Calculated properties

- Co₃Al in P4/mmm: r2SCAN meta-GGA energy above hull 16 meV/atom, cohesive energy 4.70 eV/atom, states at Fermi level 0.46 per eV per atom, unenhanced Sommerfeld coefficient 4.32 mJ/(mol K²), density 7.45 g/cm³
- MnCo in Pm3̄m: r2SCAN meta-GGA energy above hull 71 meV/atom, cohesive energy 4.10 eV/atom, states at Fermi level 0.74 per eV per atom, unenhanced Sommerfeld coefficient 3.50 mJ/(mol K²), density 8.25 g/cm³
- (In₂O₃)₀.₆₆₇(SnO₂)₀.₃₃₃ glass: r²SCAN+rVV10 (remark: a learned potential made the glass) vibrational entropy at 300 K 2.66 k_B per atom, zero-point energy 61.7 meV/atom
- TaV₂Ge₆ in C222, (001)-oriented surface, film 6.6 angstroms in thickness: PBEsol+DMFT electronic heat capacity coefficient γ 74.043 mJ/(mol K²)
- BaAuZn2Sn in I4mm: r2SCAN meta-GGA energy above hull 29 meV/atom, cohesive energy 2.84 eV/atom, states at Fermi level 0.36 per eV per atom, unenhanced Sommerfeld coefficient 4.30 mJ/(mol K²), density 8.04 g/cm³, formation energy with spin-orbit coupling -0.507 eV/atom
- Mg₂Ag₆Zn₃ in C2/m: r2SCAN meta-GGA energy above hull 57 meV/atom, cohesive energy 2.33 eV/atom, states at Fermi level 0.28 per eV per atom, unenhanced Sommerfeld coefficient 7.2 mJ/(mol K²), density 7.96 g/cm³
- Nb₄InC₂As in P6̄m2: r2SCAN meta-GGA energy above hull 13 meV/atom, cohesive energy 6.41 eV/atom, states at Fermi level 0.42 per eV per atom, unenhanced Sommerfeld coefficient 7.92 mJ/(mol K²), density 8.03 g/cm³
- Ba₄Ni₃C₅ in C2/m: r2SCAN meta-GGA energy above hull 37 meV/atom, cohesive energy 5.13 eV/atom, states at Fermi level 0.30 per eV per atom, unenhanced Sommerfeld coefficient 8.6 mJ/(mol K²), density 5.42 g/cm³
- CaMg₄Rh₂ in P4₂/mnm: r2SCAN meta-GGA energy above hull 83 meV/atom, cohesive energy 3.15 eV/atom, states at Fermi level 0.34 per eV per atom, unenhanced Sommerfeld coefficient 5.67 mJ/(mol K²), density 4.05 g/cm³
- Sc₃Zn in Imma: r2SCAN meta-GGA energy above hull 65 meV/atom, cohesive energy 3.54 eV/atom, states at Fermi level 0.77 per eV per atom, unenhanced Sommerfeld coefficient 7.24 mJ/(mol K²), density 3.88 g/cm³
- Ta₄CoP in P4/mcc: r2SCAN meta-GGA isochoric heat capacity (50 K) 39.6 J/(mol K), isochoric heat capacity (100 K) 90.0 J/(mol K), isochoric heat capacity (200 K) 127.8 J/(mol K), isochoric heat capacity (298 K) 138.6 J/(mol K), isochoric heat capacity (600 K) 147.0 J/(mol K), isochoric heat capacity (1000 K) 148.8 J/(mol K)
- Ti₄MoCu₃ in P4/mmm: PBEsol+DMFT electronic heat capacity coefficient γ 47.440 mJ/(mol K²)
- Ba₂Sb in I4/mmm: r²SCAN+rVV10 isochoric heat capacity (50 K) 53.7 J/(mol K), isochoric heat capacity (100 K) 68.4 J/(mol K), isochoric heat capacity (200 K) 73.2 J/(mol K), isochoric heat capacity (298 K) 74.1 J/(mol K), isochoric heat capacity (600 K) 74.7 J/(mol K), isochoric heat capacity (1000 K) 74.7 J/(mol K)
- Co₂GaGe₂ in P3̄m1: r2SCAN meta-GGA energy above hull 50 meV/atom, cohesive energy 4.08 eV/atom, states at Fermi level 0.30 per eV per atom, unenhanced Sommerfeld coefficient 3.50 mJ/(mol K²), density 8.23 g/cm³
- La6Ru2RhPt in R3: r2SCAN meta-GGA energy above hull 60 meV/atom, cohesive energy 5.28 eV/atom, states at Fermi level 0.51 per eV per atom, unenhanced Sommerfeld coefficient 12.1 mJ/(mol K²), density 7.51 g/cm³, formation energy with spin-orbit coupling -0.536 eV/atom
- CaPdZn₂Ga in Imm2: r2SCAN meta-GGA energy above hull 75 meV/atom, cohesive energy 2.87 eV/atom, states at Fermi level 0.41 per eV per atom, unenhanced Sommerfeld coefficient 4.90 mJ/(mol K²), density 6.15 g/cm³
- Ca₂Mg₃Pd₄ in Cmce: r2SCAN meta-GGA energy above hull 61 meV/atom, cohesive energy 3.48 eV/atom, states at Fermi level 0.33 per eV per atom, unenhanced Sommerfeld coefficient 6.93 mJ/(mol K²), density 5.41 g/cm³
- YbTa₂B₆ in P6/mmm: r2SCAN meta-GGA energy above hull 0.0 meV/atom, cohesive energy 6.88 eV/atom, states at Fermi level 0.28 per eV per atom, unenhanced Sommerfeld coefficient 5.94 mJ/(mol K²), density 11.38 g/cm³, formation energy with spin-orbit coupling -0.768 eV/atom
- beta-tungsten monoboride: r2SCAN meta-GGA superconducting gap 0.88 meV, gap spread 49 %, London penetration depth 34 nm, coherence length 110 nm, Sommerfeld coefficient with phonon enhancement 3.0 mJ/(K² mol of formula units), states of both spins at Fermi level 0.38 per eV per atom [observed: WB (I41/amd): Sommerfeld coefficient 2.12 mJ/(mol K²)]
- MgFe3Ru3P4 in P-6m2: r2SCAN meta-GGA energy above hull 87 meV/atom, cohesive energy 4.83 eV/atom, states at Fermi level 0.53 per eV per atom, unenhanced Sommerfeld coefficient 13.8 mJ/(mol K²), density 7.27 g/cm³
- VPt8Ga2 in C2/m: r2SCAN meta-GGA energy above hull 90 meV/atom, cohesive energy 5.51 eV/atom, states at Fermi level 0.82 per eV per atom, unenhanced Sommerfeld coefficient 21.1 mJ/(mol K²), density 17.68 g/cm³, formation energy with spin-orbit coupling -0.418 eV/atom
- Ti2NiGa2 in P4/mbm: r2SCAN meta-GGA energy above hull 94 meV/atom, cohesive energy 4.40 eV/atom, states at Fermi level 0.48 per eV per atom, unenhanced Sommerfeld coefficient 5.65 mJ/(mol K²), density 6.56 g/cm³
- V₈N in P4₂/mnm: PBEsol+DMFT electronic heat capacity coefficient γ 27.243 mJ/(mol K²)
- O3-NaVS2 in R-3m: r2SCAN meta-GGA energy above hull 0.0 meV/atom, cohesive energy 4.24 eV/atom, states at Fermi level 0.15 per eV per atom, unenhanced Sommerfeld coefficient 1.44 mJ/(mol K²), density 3.17 g/cm³
- ZrVO₄ in C2/m: r²SCAN+U isochoric heat capacity (50 K) 13.2 J/(mol K), isochoric heat capacity (100 K) 42.6 J/(mol K), isochoric heat capacity (200 K) 87.6 J/(mol K), isochoric heat capacity (298 K) 111.6 J/(mol K), isochoric heat capacity (600 K) 137.4 J/(mol K), isochoric heat capacity (1000 K) 145.2 J/(mol K)
- hexagonal InGaO₃ in P6₃/mmc: PET-OMAD-S (machine-learned potential) entropy at 298.15 K 97.40 J/(mol K)
- La₂PI₂ in P3̄m1: r²SCAN+rVV10, harmonic top of the phonon spectrum by r2SCAN 273 cm⁻¹, vibrational entropy at 298 K by r2SCAN 211.5 J/(mol K), frequency of the most imaginary phonon by r2SCAN with dispersion forces (negative, or 0 if there is none) 0 cm⁻¹
- LaCuHf₂N₄ in Cmcm: r2SCAN meta-GGA isochoric heat capacity (50 K) 34.4 J/(mol K), isochoric heat capacity (100 K) 79.2 J/(mol K), isochoric heat capacity (200 K) 133.6 J/(mol K), isochoric heat capacity (298 K) 160.8 J/(mol K), isochoric heat capacity (600 K) 188.0 J/(mol K), isochoric heat capacity (1000 K) 195.2 J/(mol K)
- Zr₄Ni₂N in Fd3̄m: r2SCAN meta-GGA energy above hull 37 meV/atom, cohesive energy 6.11 eV/atom, states at Fermi level 0.63 per eV per atom, unenhanced Sommerfeld coefficient 10.43 mJ/(mol K²), density 7.29 g/cm³
- Li2Ni4AsP3 in Amm2: PBEsol+DMFT electronic heat capacity coefficient γ 13.05 mJ/(mol K²)
- Y₅Ag₄Al in P4/mmm: r2SCAN meta-GGA energy above hull 3 meV/atom, cohesive energy 3.92 eV/atom, states at Fermi level 0.54 per eV per atom, unenhanced Sommerfeld coefficient 12.7 mJ/(mol K²), density 6.31 g/cm³
- Ta3Mo2Ir in P4/mmm: r2SCAN meta-GGA energy above hull 60 meV/atom, cohesive energy 7.40 eV/atom, states at Fermi level 0.67 per eV per atom, unenhanced Sommerfeld coefficient 9.42 mJ/(mol K²), density 15.55 g/cm³, formation energy with spin-orbit coupling -0.367 eV/atom